Computed values

USeS (Pnma); r2SCAN meta-GGA; average U Bader charge: 2.08 e; average Se Bader charge: -1.01 e; average S Bader charge: -1.07 e
Cu6Pd12Mn (No. 148); r2SCAN meta-GGA; average Mn Bader charge: 0.98 e; average Pd Bader charge: -0.21 e; average Cu Bader charge: 0.25 e
Mn2GdO5 (No. 55); r2SCAN+U; average Gd Bader charge: 2.21 e; average Mn Bader charge: 1.91 e; average O Bader charge: -1.20 e
HfIr6Al5 (Immm); r2SCAN meta-GGA; average Hf Bader charge: 1.83 e; average Ir Bader charge: -2.15 e; average Al Bader charge: 2.21 e
Ba2Cu3CmO6 (No. 123); r2SCAN+U; average Ba Bader charge: 1.54 e; average Cu Bader charge: 0.86 e; mean net Bader charge per curium atom: 2.10 e; average O Bader charge: -1.29 e
CdAg2TlCl8 (No. 10); r2SCAN+rVV10; average Tl Bader charge: 1.38 e; average Ag Bader charge: 0.78 e; average Cd Bader charge: 1.23 e; average Cl Bader charge: -0.52 e
Bi2Ba6NF (No. 225); r2SCAN+rVV10; average Ba Bader charge: 1.11 e; average Bi Bader charge: -1.92 e; average N Bader charge: -1.87 e; average F Bader charge: -0.91 e
Pb3Cs4F10 (No. 139); r2SCAN meta-GGA; average Cs Bader charge: 0.91 e; average Pb Bader charge: 1.57 e; average F Bader charge: -0.84 e
Zn2Au3Ba3 (No. 63); r2SCAN meta-GGA; average Ba Bader charge: 1.23 e; average Au Bader charge: -1.16 e; average Zn Bader charge: -0.11 e
AgRbTeCl6 (No. 149); r2SCAN+rVV10; average Rb Bader charge: 0.88 e; average Ag Bader charge: 0.64 e; average Te Bader charge: 1.85 e; average Cl Bader charge: -0.56 e
Rb6Si2O7 (No. 14); r2SCAN meta-GGA; average Rb Bader charge: 0.84 e; average Si Bader charge: 3.28 e; average O Bader charge: -1.66 e
C2H5N3OS (No. 14); r2SCAN+rVV10; average C Bader charge: 1.21 e; average H Bader charge: 0.42 e; average O Bader charge: -1.26 e; average N Bader charge: -1.04 e; average S Bader charge: -0.15 e